Computed values

Compound; Space group; Method; Result
C7H9NO6S; P-1; r²SCAN+rVV10; "H–O nearest-neighbor distance 1.01 angstrom; H–N nearest-neighbor distance 1.03 angstrom; C–H nearest-neighbor distance 1.08 angstrom; C–O nearest-neighbor distance 1.23 angstrom; C–C nearest-neighbor distance 1.38 angstrom; O–S nearest-neighbor distance 1.45 angstrom"
barium indium silicide (Ba8In2Si); C2/m; r²SCAN; "Ba–Si nearest-neighbor distance 3.40 angstrom; Ba–In nearest-neighbor distance 3.56 angstrom"
potassium niobium lead arsenide (K8NbPbAs5); C2/c; r²SCAN+rVV10; "Nb–As nearest-neighbor distance 2.46 angstrom; Pb–As nearest-neighbor distance 2.71 angstrom; K–As nearest-neighbor distance 3.21 angstrom"
rubidium lithium plutonium bromide (RbLiPuBr5); C2/c; r²SCAN+U; "Li–Br nearest-neighbor distance 2.53 angstrom; Pu–Br nearest-neighbor distance 2.88 angstrom; Rb–Br nearest-neighbor distance 3.41 angstrom"
intermetallic Ta5W4Ru; P4/mmm; r²SCAN; "Ta–Ru nearest-neighbor distance 2.77 angstrom; Ta–W nearest-neighbor distance 2.77 angstrom"
NaZnF4; P21/c; r²SCAN; "Zn–F nearest-neighbor distance 1.84 angstrom; Na–F nearest-neighbor distance 2.23 angstrom"
NiTh(PO4)2; P-3m1; r²SCAN+U; "P–O nearest-neighbor distance 1.53 angstrom; Ni–O nearest-neighbor distance 2.04 angstrom; Th–O nearest-neighbor distance 2.44 angstrom"
Y2CmN3; P-3m1; r²SCAN; "Y–N nearest-neighbor distance 2.46 angstrom; dNN(Cm–N) 2.50 angstrom"
intermetallic Co3Ga2Al; P4/mmm; r²SCAN; "Co–Ga nearest-neighbor distance 2.46 angstrom; Co–Al nearest-neighbor distance 2.47 angstrom"
Sr2Ca2MnFe3O12; Pm; r²SCAN+U; "Mn–O nearest-neighbor distance 1.89 angstrom; Fe–O nearest-neighbor distance 1.90 angstrom; Ca–O nearest-neighbor distance 2.38 angstrom; Sr–O nearest-neighbor distance 2.49 angstrom"
rubidium lithium tin arsenide (RbLiSnAs2); C2/m; r²SCAN+rVV10; "Li–As nearest-neighbor distance 2.54 angstrom; Sn–As nearest-neighbor distance 2.60 angstrom; Rb–As nearest-neighbor distance 3.48 angstrom"
intermetallic Hf3Zr2Pt2; C2/m; r²SCAN; "Hf–Pt nearest-neighbor distance 2.68 angstrom; Zr–Pt nearest-neighbor distance 2.86 angstrom"
Ba2CaSeO6; Fm-3m; r²SCAN; "Se–O nearest-neighbor distance 1.82 angstrom; Ca–O nearest-neighbor distance 2.28 angstrom; Ba–O nearest-neighbor distance 2.91 angstrom"
TlInSiF6; P3m1; r²SCAN; "Si–F nearest-neighbor distance 1.70 angstrom; In–F nearest-neighbor distance 2.88 angstrom; Tl–F nearest-neighbor distance 2.95 angstrom"
VPO4·H2O; C2/c; r²SCAN+U; "H–O nearest-neighbor distance 1.01 angstrom; P–O nearest-neighbor distance 1.53 angstrom; V–O nearest-neighbor distance 1.93 angstrom"
strontium iron rhodium phosphide (SrFeRhP2); I-4m2; r²SCAN; "Fe–P nearest-neighbor distance 2.30 angstrom; Rh–P nearest-neighbor distance 2.30 angstrom; Sr–P nearest-neighbor distance 3.29 angstrom"
Au5Ge2Te7; C2; r²SCAN+rVV10; "Ge–Te nearest-neighbor distance 2.63 angstrom; Au–Te nearest-neighbor distance 2.67 angstrom"
Cs4H2S; I-42d; r²SCAN+rVV10; "Cs–H nearest-neighbor distance 3.19 angstrom; Cs–S nearest-neighbor distance 3.32 angstrom"
intermetallic Sr3Ag4Zn4; Immm; r²SCAN; "Ag–Zn nearest-neighbor distance 2.61 angstrom; Sr–Ag nearest-neighbor distance 3.39 angstrom"
Ac2BiHO; I-4m2; r²SCAN; "Ac–H nearest-neighbor distance 2.53 angstrom; Ac–O nearest-neighbor distance 2.53 angstrom; Ac–Bi nearest-neighbor distance 3.62 angstrom"
RhTe2 (rhodium ditelluride); Pa-3; r²SCAN; Rh–Te nearest-neighbor distance 2.68 angstrom
CeUN2H; P4/nmm; r²SCAN; "U–N nearest-neighbor distance 2.09 angstrom; Ce–H nearest-neighbor distance 2.38 angstrom"
C6H12O4; P2/c; r²SCAN+rVV10; "C–H nearest-neighbor distance 1.09 angstrom; C–O nearest-neighbor distance 1.43 angstrom"
intermetallic YZrIr2Ga4; Amm2; r²SCAN; "Ga–Ga nearest-neighbor distance 2.54 angstrom; Ir–Ga nearest-neighbor distance 2.56 angstrom; Zr–Ir nearest-neighbor distance 2.84 angstrom; Y–Ir nearest-neighbor distance 2.85 angstrom"
Cs3GeTe3; C2/c; r²SCAN+rVV10; "Ge–Ge nearest-neighbor distance 2.57 angstrom; Ge–Te nearest-neighbor distance 2.59 angstrom; Cs–Te nearest-neighbor distance 3.68 angstrom"
C18H17BrOTi; P-1; r²SCAN+rVV10; "H–C nearest-neighbor distance 1.08 angstrom; C–O nearest-neighbor distance 1.24 angstrom; C–C nearest-neighbor distance 1.38 angstrom; Ti–C nearest-neighbor distance 2.05 angstrom; H–Br nearest-neighbor distance 2.64 angstrom"
CsNbOCl4; C2; r²SCAN+rVV10; "Nb–O nearest-neighbor distance 1.75 angstrom; Nb–Cl nearest-neighbor distance 2.38 angstrom; Cs–Cl nearest-neighbor distance 3.40 angstrom"
La3PTe2; C2/m; r²SCAN+rVV10; "La–P nearest-neighbor distance 2.99 angstrom; La–Te nearest-neighbor distance 3.17 angstrom"
LaPd6Sn4; P-6m2; r²SCAN; "Pd–Sn nearest-neighbor distance 2.63 angstrom; La–Sn nearest-neighbor distance 3.34 angstrom"
strontium hafnium sulfide (Sr2Hf3S8); C2/m; r²SCAN+rVV10; "Hf–S nearest-neighbor distance 2.48 angstrom; Sr–S nearest-neighbor distance 2.92 angstrom"
cesium actinium neptunium oxide (Cs2AcNp3O12); C2/m; r²SCAN; "Np–O nearest-neighbor distance 1.86 angstrom; Ac–O nearest-neighbor distance 2.46 angstrom; Cs–O nearest-neighbor distance 3.17 angstrom"
intermetallic Sc4FeRh; C2/c; r²SCAN; "Sc–Fe nearest-neighbor distance 2.64 angstrom; Sc–Rh nearest-neighbor distance 2.69 angstrom"